DFT results

crystal; space group; functional; result
triclinic Be₂(BO₃)(OH)·H₂O; P1; r2SCAN+rVV10; "maximum phonon frequency 3634 cm⁻¹; highest LO phonon frequency at Γ 3634 cm⁻¹; phonon band centre 905 cm⁻¹; ΘD from the first moment of the phonon DOS 1737 K; maximum phonon gap 881 cm⁻¹; zero-point energy (ZPE) 168.4 meV atom⁻¹"
monoclinic FeP₃O₁₁; C2/c; r2SCAN+U; "maximum phonon frequency 1355 cm⁻¹; phonon band centre 524 cm⁻¹; ΘD from the first moment of the phonon DOS 1005 K; maximum phonon gap 83 cm⁻¹; zero-point energy (ZPE) 97.4 meV atom⁻¹; constant-volume specific heat (Cv, 298 K) 0.719 J/g·K"
rhombohedral CsAsF₆; R3̄; DFT-r2SCAN; "maximum phonon frequency 722 cm⁻¹; highest LO phonon frequency at Γ 722 cm⁻¹; phonon band centre 305 cm⁻¹; ΘD from the first moment of the phonon DOS 586 K; maximum phonon gap 146 cm⁻¹; zero-point energy (ZPE) 56.8 meV atom⁻¹"
graţianite (Bi₂MnS₄); -; DFT-r2SCAN; "maximum phonon frequency 304 cm⁻¹; highest LO phonon frequency at Γ 304 cm⁻¹"
trigonal K₂TcF₆; P3̄m1; DFT-r2SCAN; "maximum phonon frequency 632 cm⁻¹; highest LO phonon frequency at Γ 631 cm⁻¹; phonon band centre 246 cm⁻¹; ΘD from the first moment of the phonon DOS 472 K; maximum phonon gap 223 cm⁻¹; zero-point energy (ZPE) 45.7 meV atom⁻¹"
MnTaWO6; P42nm; r2SCAN+U; "maximum phonon frequency 869 cm⁻¹; phonon band centre 358 cm⁻¹; ΘD from the first moment of the phonon DOS 687 K; maximum phonon gap 39 cm⁻¹; zero-point energy (ZPE) 66.6 meV atom⁻¹; constant-volume specific heat (Cv, 298 K) 0.333 J/g·K"
hexagonal LuInO₃; P6₃cm; DFT-r2SCAN; "maximum phonon frequency 645 cm⁻¹; phonon band centre 317 cm⁻¹; ΘD from the first moment of the phonon DOS 608 K; maximum phonon gap 25 cm⁻¹; zero-point energy (ZPE) 58.9 meV atom⁻¹; constant-volume specific heat (Cv, 298 K) 0.296 J/g·K"
tetragonal BiAl₂S₄; P4/nnc; DFT-r2SCAN; "maximum phonon frequency 528 cm⁻¹; phonon band centre 246 cm⁻¹; ΘD from the first moment of the phonon DOS 472 K; maximum phonon gap 40 cm⁻¹; zero-point energy (ZPE) 45.7 meV atom⁻¹; constant-volume specific heat (Cv, 298 K) 0.387 J/g·K"
tetragonal ScIn(PO₄)₂; I4̄m2; DFT-r2SCAN; "maximum phonon frequency 1193 cm⁻¹; highest LO phonon frequency at Γ 1193 cm⁻¹; phonon band centre 491 cm⁻¹; ΘD from the first moment of the phonon DOS 941 K; maximum phonon gap 290 cm⁻¹; zero-point energy (ZPE) 91.2 meV atom⁻¹"
monoclinic LaEr₃S₆; P2₁/m; DFT-r2SCAN; "maximum phonon frequency 349 cm⁻¹; highest LO phonon frequency at Γ 349 cm⁻¹; phonon band centre 183 cm⁻¹; ΘD from the first moment of the phonon DOS 352 K; maximum phonon gap 0 cm⁻¹; zero-point energy (ZPE) 34.1 meV atom⁻¹"
PbTi2O6; C2/m; DFT-r2SCAN; "maximum phonon frequency 853 cm⁻¹; highest LO phonon frequency at Γ 809 cm⁻¹; phonon band centre 362 cm⁻¹; ΘD from the first moment of the phonon DOS 695 K; maximum phonon gap 0 cm⁻¹; zero-point energy (ZPE) 67.3 meV atom⁻¹"
triclinic BaLaBiNiO₆; P1; r2SCAN+U; "maximum phonon frequency 617 cm⁻¹; highest LO phonon frequency at Γ 603 cm⁻¹; phonon band centre 276 cm⁻¹; ΘD from the first moment of the phonon DOS 530 K; maximum phonon gap 17 cm⁻¹; zero-point energy (ZPE) 51.4 meV atom⁻¹"
MgInRhO4; P4122; DFT-r2SCAN; "maximum phonon frequency 679 cm⁻¹; highest LO phonon frequency at Γ 679 cm⁻¹; phonon band centre 377 cm⁻¹; ΘD from the first moment of the phonon DOS 724 K; maximum phonon gap 29 cm⁻¹; zero-point energy (ZPE) 70.2 meV atom⁻¹"
cubic Mg₂FeH₆; Fm3̄m; DFT-r2SCAN; "maximum phonon frequency 2004 cm⁻¹; phonon band centre 848 cm⁻¹; ΘD from the first moment of the phonon DOS 1627 K; maximum phonon gap 772 cm⁻¹; zero-point energy (ZPE) 157.8 meV atom⁻¹; constant-volume specific heat (Cv, 298 K) 0.945 J/g·K"
ullmannite-type IrSbS; -; DFT-r2SCAN; "maximum phonon frequency 360 cm⁻¹; phonon band centre 212 cm⁻¹; ΘD from the first moment of the phonon DOS 407 K; maximum phonon gap 50 cm⁻¹; zero-point energy (ZPE) 39.5 meV atom⁻¹; constant-volume specific heat (Cv, 298 K) 0.196 J/g·K"
rhombohedral In₃CrF₆; R3̄; r2SCAN+U; "maximum phonon frequency 515 cm⁻¹; highest LO phonon frequency at Γ 514 cm⁻¹; phonon band centre 204 cm⁻¹; ΘD from the first moment of the phonon DOS 391 K; maximum phonon gap 78 cm⁻¹; zero-point energy (ZPE) 37.9 meV atom⁻¹"